Calculated properties

gallium rhodium oxide GaRhO₃ [R3̄], for T = 600 K | r2SCAN | median free path (heat carriers): 35 nm | median speed (heat carriers): 3.9 km/s | median lifetime (heat carriers): 7.9 ps
C6H5O4N3 [P-1], (101) surface | r²SCAN+rVV10 | surface energy: 0.18 J/m²
two-layer CoSb₂O₃Br₂ | r²SCAN+rVV10 | work of separation: 0.254 J/m² | shear stiffness: 10.5 GPa/nm | gap between the layers' outermost nuclei: 2.05 Å
cadmium tin oxide CdSn₃O₄ [P4mm], with the lattice vectors of MgSn₃O₄ | LDA (remark: doubtful: the gap is so narrow that the bands may be inverted) | hole mass (harmonic mean over directions): 0.771 m_e